Calculations on AlO<sub>4</sub>Sb (space group No. 30) with DFT-r2SCAN yield a unit cell volume (12 atoms) of 120.8 Å³.
Calculations on Pa2Mo (space group I4/mcm) with r2SCAN+rVV10 yield a unit cell volume (Z = 4) of 260.2 Å³.